crystal  symmetry  method  result
LiRhIn2 intermetallic  No. 225  GGA-PBEsol  unit cell volume 266.4 Å³; number of atoms in the cell 16
Hg3SeTe2  No. 119  Stillinger-Weber (force field)  unit cell volume 381.3 Å³; number of formula units Z 2; volume per atom 31.78 Å³